formula, symmetry, functional, molar heat capacity at constant volume at 50 K [J/(mol K)], molar heat capacity at constant volume at 100 K [J/(mol K)], molar heat capacity at constant volume at 200 K [J/(mol K)], molar heat capacity at constant volume at 298 K [J/(mol K)], molar heat capacity at constant volume at 600 K [J/(mol K)], molar heat capacity at constant volume at 1000 K [J/(mol K)]
FePtSbO6, P-31c, r2SCAN+U, 18.0, 56.7, 122.4, 162.9, 205.2, 216.9
tetragonal CrGdO4, I4_122, r2SCAN+U, 19.8, 54.0, 93.6, 113.4, 137.4, 144.6
cubic Cr4MnAgSe8, F-43m, r²SCAN, 99, 221, 307, 329, 344, 347
trigonal PdCaSeO6, P312, r²SCAN, 17.1, 53.1, 118.8, 159.3, 204.3, 216.9